Crystal; Space group; Functional; Energy above hull [meV/atom]; Cohesive energy [eV/atom]; States at Fermi level [per eV per atom]; Unenhanced Sommerfeld coefficient [mJ/(mol K²)]; Density [g/cm³]
monoclinic Zr8CO3; C2/m, no. 12; DFT (r2SCAN); 68; 6.76; 0.59; 16.7; 6.67
tetragonal Ti5FeCo4; P4/mmm, no. 123; DFT (r2SCAN); 3; 5.07; 0.54; 12.7; 6.62